Computed values

Crystal	Space group	Theory	Remark	Result
hexagonal Mo$_2$AlN	P6$_3$/mmc	PET-OMAD-S (machine-learned potential)	-	volume of the conventional unit cell (Z = 2) 100.4 Å³; volume per atom 12.55 Å³
orthorhombic WMoRu$_5$Ir	Amm2	DFT (r2SCAN)	-	volume of the conventional unit cell 225.0 Å³; number of formula units Z 2; volume per atom 14.06 Å³
hexagonal MgZn$_6$In	P$\bar{6}$m2	PET-OMAD-S (machine-learned potential)	-	volume of the conventional unit cell 130.5 Å³; number of formula units Z 1
hexagonal NaCuTe	P6$_3$/mmc	r²SCAN+rVV10	-	unit cell volume 139.6 Å³; number of atoms in the cell 6
monoclinic CaCo$_2$O$_4$	P2/m	DFT (r2SCAN)	-	cell volume V 74.06 Å³; number of atoms in the cell 7
orthorhombic NiCu$_2$Al	Cmmm	EAM (force field)	doubtful: it relaxed to a cell whose proportions differ from the given one's by over 8%	unit cell volume 102.5 Å³; number of atoms in the cell 8
hcp zinc	P6$_3$/mmc	DFT-PBEsol	-	conventional cell volume 28.63 Å³; number of atoms in the cell 2; volume per atom 14.31 Å³
monoclinic Ni$_7$Mn$_{23}$O$_{40}$	C2	r²SCAN+U	-	unit cell volume 1511 Å³; number of atoms in the cell 140
tetragonal Hf$_2$Zn	I4/mmm	DFT (r2SCAN)	-	unit cell volume (Z = 2) 117.1 Å³
orthorhombic CaNiSi	Pnma	DFT (r2SCAN)	-	unit-cell volume 203.3 Å³; number of atoms in the cell 12
orthorhombic ordered YIn$_{1.5}$Al$_{1.5}$	Pmmm	MACE-MPA-0 (machine-learned potential)	-	volume of the conventional unit cell (8 atoms) 178.2 Å³
ordered Hf$_{0.5}$Zr$_{0.5}$O$_2$	Pmmn	SevenNet-l3i5 (machine-learned potential)	-	unit cell volume 138.1 Å³; number of atoms in the cell 12; volume per atom 11.51 Å³
monoclinic V$_2$PtS$_4$Se$_2$	C2/m	rVV10	-	unit-cell volume (Z = 2) 352.2 Å³; volume per atom 19.56 Å³
skutterudite iridium triarsenide	-	DFT-PBEsol	-	volume of the conventional unit cell 610.6 Å³; number of atoms in the cell 32
tetragonal Ti$_3$Fe$_2$Ag	P4/mmm	DFT (LDA)	-	unit-cell volume (Z = 1) 80.64 Å³
KAgTiF6	P312	SevenNet-0+D3(BJ) (machine-learned potential)	-	volume of the conventional unit cell 154.4 Å³; number of atoms in the cell 9